Calculated properties

With r2SCAN meta-GGA, we obtain for rhombohedral RbBe2Al7V2O18 (R-3m) a conventional cell volume (hexagonal axes, 90 atoms) of 963.9 Å³.
With HSE06 hybrid DFT, we obtain for monoclinic intermetallic Pt10InGa5 (P2/m) a cell volume V of 244.0 Å³, a number of formula units Z of 1 and a volume per atom of 15.25 Å³.
Calculations on tetragonal RbLiTe (rubidium lithium telluride) (P4/nmm) with r2SCAN meta-GGA yield a cell volume of 195.5 Å³ and a number of formula units Z of 2.
Calculations on cubic AgAt (F-43m) with PET-MAD-S 1.6 (machine-learned potential) yield a volume of the unit cell of 304.5 Å³ and a number of formula units Z of 4.
With r2SCAN meta-GGA, we obtain for Sr4HfIr2TaO12 (P-1) a unit cell volume of 255.6 Å³ and a number of atoms in the cell of 20.
Calculations on m-Li2ZrO3 with r2SCANh yield a volume of the conventional unit cell (24 atoms) of 241.2 Å³.
Calculations on tetragonal intermetallic TbZrPt6 (P4/mmm) with r2SCAN meta-GGA yield a unit-cell volume of 133.8 Å³ and a number of atoms in the cell of 8.
Calculations on tetragonal intermetallic FePt3 (I4/mmm) with r2SCAN meta-GGA yield a unit cell volume of 117.9 Å³ and a number of atoms in the cell of 8.
Calculations on zincblende CdS with SevenNet-0 (machine-learned potential) yield a unit-cell volume (Z = 4) of 209.8 Å³ and a volume per atom of 26.23 Å³.
With r2SCAN meta-GGA, we obtain for monoclinic KAgBi2S4 (potassium silver bismuth sulfide) (C2/m) a unit cell volume of 409.9 Å³ and a number of atoms in the cell of 16.
With r2SCAN meta-GGA, we obtain for ScInN2 (P4/mmm) a cell volume (4 atoms) of 48.19 Å³.
Calculations on hexagonal CoFe3In3HfO12 (P6_3mc) with r2SCAN+U yield a volume of the conventional unit cell of 470.0 Å³ and a number of atoms in the cell of 40.
Calculations on WIrCu (I4mm) with r2SCAN+rVV10 yield a conventional cell volume of 83.27 Å³ and a number of atoms in the cell of 6.
Calculations on rhombohedral LaNbN2 (lanthanum niobium nitride) (R-3m) with r2SCAN meta-GGA yield a conventional cell volume (hexagonal axes) of 162.4 Å³ and a number of atoms in the cell of 12.
Calculations on rhombohedral intermetallic Sc4Ag2MgAl (R-3m) with r2SCAN meta-GGA yield a unit cell volume (hexagonal axes) of 496.8 Å³ and a number of formula units Z of 3.
Calculations on orthorhombic BaCaGe (barium calcium germanide) (Pnma) with PET-OMAD-S (machine-learned potential) yield a volume of the conventional unit cell of 384.0 Å³, a number of formula units Z of 4 and a volume per atom of 32.00 Å³.
With PBEsol+U, we obtain for rhombohedral BaTiO3 a volume of the unit cell (hexagonal axes, 15 atoms) of 190.6 Å³.
Calculations on tetragonal HgIn2SiTe4 (I-42m) with r2SCAN+rVV10 yield a volume of the unit cell of 489.0 Å³ and a number of atoms in the cell of 16.
Calculations on trigonal ordered Na0.5Li0.5BeBi (P-3m1) with r2SCAN meta-GGA yield a conventional cell volume of 127.2 Å³ and a number of atoms in the cell of 6.
Calculations on rhombohedral Pb2CdSnSe4 (lead cadmium tin selenide) (R-3m) with r2SCAN+SOC yield a conventional cell volume (hexagonal axes, 24 atoms) of 651.1 Å³.
Calculations on hexagonal PbSe (lead selenide) (P6_3mc) with r2SCAN+rVV10 yield a unit-cell volume of 118.4 Å³ and a number of atoms in the cell of 4.
With DFT-LDA, we obtain for ZrCu2In (Fm-3m) a unit cell volume (16 atoms) of 246.4 Å³.
Calculations on monoclinic Ca12Se3F20 (C2/m) with r2SCAN meta-GGA yield a volume of the unit cell of 1057 Å³, a number of atoms in the cell of 70 and a volume per atom of 15.10 Å³.
Calculations on monoclinic intermetallic Cu3In5 (Pm) with PET-OMat-S (machine-learned potential) yield a cell volume V of 165.6 Å³ and a number of formula units Z of 1.
Calculations on monoclinic SnGe4S5 (C2/m) with GGA-PBEsol yield a unit cell volume of 398.4 Å³, a number of formula units Z of 2 and a volume per atom of 19.92 Å³.
With r2SCAN meta-GGA, we obtain for monoclinic intermetallic Sr3Cu2Sn4 (C2/m) a conventional cell volume of 518.9 Å³ and a number of formula units Z of 2.
Calculations on trigonal SnInAsSe (P3m1) with optB86b-vdW yield a cell volume V of 116.3 Å³, a number of atoms in the cell of 4 and a volume per atom of 29.06 Å³.
With r2SCAN meta-GGA, we obtain for hexagonal Pd6GaSb2 (palladium gallium antimonide) (P-62m) a unit cell volume of 148.5 Å³ and a number of formula units Z of 1.
With GGA-PBEsol, we obtain for tetragonal LaCo2BGe (I4mm) a unit cell volume of 147.8 Å³ and a number of formula units Z of 2.
Calculations on TaSiC2 (P3m1) with GGA-PBEsol yield a volume of the unit cell (Z = 2) of 97.16 Å³.
Calculations on orthorhombic YTi3N5 (yttrium titanium nitride) (Pbam) with r2SCAN meta-GGA yield a unit-cell volume of 399.2 Å³ and a number of atoms in the cell of 36.
With r2SCAN+rVV10, we obtain for CsRaPt4 (F-43m) a cell volume V of 518.9 Å³ and a number of atoms in the cell of 24.